Simulation summary

CoAg2NiAl4 (space group #47) | HSE06 (remark: another spin order may be lower) | net magnetic moment: 1.06 μB per formula unit
LuCo (space group #166) | SCAN (remark: another spin order may be lower) | total spin moment per formula unit: 1.00 μB
Ce6NbO12 (space group #148) | r2SCAN (remark: the magnetic order is undecided) | magnetic moment: 5.00 μB/formula unit
CaYAs2 (space group #166) | r2SCAN | magnetic moment: 0.00 μB/formula unit
Ni8P (space group #139) | WC | magnetic moment: 2.44 μB/formula unit
Fe2CoNi (space group Cm) | PBE (remark: another spin order may be lower) | total spin moment: 7.43 μB/formula unit
AcGeMoO6 (space group P312) | r²SCAN+U | magnetic moment: 0.00 μB/formula unit
W4Mo (space group I4/m) | r2SCAN | net magnetic moment: 0.00 μB/formula unit
Ag3SF (space group #161) | r2SCAN | magnetic moment: 0.00 μB/formula unit
Ag14Mn2O9 (space group #143) | r2SCAN | magnetic moment: 0.10 μB/formula unit
Ga4N3 (space group C2/m) | HSE06 | magnetic moment: 0.00 μB per formula unit
Li4Zn3Ge (space group #115) | PBEsol | magnetic moment per formula unit: 0.00 μB